Calculated properties

* SrNiSeO6 (space group P312), at 4 GPa: SG4 (remark: without LO-TO splitting) highest optical phonon frequency at Γ 717 cm^-1
* Sc$_{2}$InAlN$_{4}$ (space group P3m1, trigonal), at a pressure of 4 GPa: PBEsol (remark: doubtful: the cell's symmetry or starting geometry may have kept it from a lower structure; without LO-TO splitting) highest optical phonon frequency at Γ 728 cm^-1
* SrBiS$_{2}$Cl (space group C2/m, monoclinic), same cell size and shape as CaBiS$_{2}$Cl: PBEsol (remark: without LO-TO splitting) highest optical phonon frequency at Γ 304 cm^-1
* YAg2 (space group I4/mmm): r²SCAN (remark: without LO-TO splitting) highest optical phonon frequency at Γ 170 cm^-1
* La$_{2}$FeScSe$_{6}$ (space group Fm$\bar{3}$m, cubic): MACE-MPA-0 (machine-learned potential) (remark: without LO-TO splitting) highest optical phonon frequency at Γ 288 cm^-1
* CaZn$_{4}$Se$_{4}$Te (space group Imm2, orthorhombic): PBEsol (remark: without LO-TO splitting) highest optical phonon frequency at Γ 273 cm^-1
* In$_{3}$Al$_{2}$P$_{3}$As$_{2}$ (space group Imm2, orthorhombic): LDA (remark: without LO-TO splitting) highest optical phonon frequency at Γ 416 cm^-1
* HfVPtS6 (space group P3m1), on the lattice of HfNbPtS6: rVV10 (remark: without LO-TO splitting) highest optical phonon frequency at Γ 328 cm^-1
* Sr$_{4}$Zr$_{4}$O$_{11}$ (space group Amm2, orthorhombic): MACE-MPA-0 (machine-learned potential) (remark: without LO-TO splitting) highest optical phonon frequency at Γ 711 cm^-1
* Ti$_{6}$CO$_{2}$ (space group P$\bar{3}$1m, trigonal): r²SCAN (remark: without LO-TO splitting) highest optical phonon frequency at Γ 635 cm^-1
* CsNa$_{2}$BiBr$_{6}$ (space group R3, rhombohedral), +1.2% equibiaxial strain in (0001): r²SCAN (remark: without LO-TO splitting) highest optical phonon frequency at Γ 166 cm^-1
* Mg2Y (space group I4/mmm): PBEsol (remark: without LO-TO splitting) highest optical phonon frequency at Γ 227 cm^-1
* CuZn3O(PO4)2 (space group C2/m): r²SCAN (remark: without LO-TO splitting) highest optical phonon frequency at Γ 1174 cm^-1
* Co$_{3}$CuAl$_{2}$ (space group P4mm, tetragonal), +1.5% equibiaxial strain in (001): MACE-MPA-0 (machine-learned potential) (remark: without LO-TO splitting) highest optical phonon frequency at Γ 293 cm^-1
* ScCo2Ag (space group P4/mmm): MACE-MPA-0 (machine-learned potential) (remark: without LO-TO splitting) highest optical phonon frequency at Γ 243 cm^-1
* AlInS$_{2}$ (space group R$\bar{3}$m, rhombohedral): PET-MAD-S 1.6 (machine-learned potential) (remark: without LO-TO splitting) highest optical phonon frequency at Γ 403 cm^-1
* MgTlSb (space group P4/nmm, tetragonal): r²SCAN (remark: without LO-TO splitting) highest optical phonon frequency at Γ 231 cm^-1
* GeGa$_{2}$S$_{4}$ (space group C2/m, monoclinic): PET-MAD-S 1.6 (machine-learned potential) (remark: without LO-TO splitting) highest optical phonon frequency at Γ 421 cm^-1
* Ti$_{2}$VAu (space group P4/mmm, tetragonal): PBEsol (remark: without LO-TO splitting) highest optical phonon frequency at Γ 284 cm^-1
* BaSr3Ti4O12 (space group P4/mmm): r²SCAN (remark: without LO-TO splitting) highest optical phonon frequency at Γ 776 cm^-1
* Be2CdZnS4 (space group P3m1): r²SCAN (remark: without LO-TO splitting) highest optical phonon frequency at Γ 611 cm^-1
* Be$_{2}$Mg$_{2}$SeTe$_{3}$ (space group R3m, rhombohedral): HSE06 (remark: without LO-TO splitting) highest optical phonon frequency at Γ 522 cm^-1
* MgAg2SnS4 (space group P-42m): PET-OMat-S (machine-learned potential) (remark: without LO-TO splitting) highest optical phonon frequency at Γ 324 cm^-1
* LaScNi$_{2}$Ga$_{2}$ (space group P$\bar{3}$m1, trigonal): PBEsol (remark: without LO-TO splitting) highest optical phonon frequency at Γ 254 cm^-1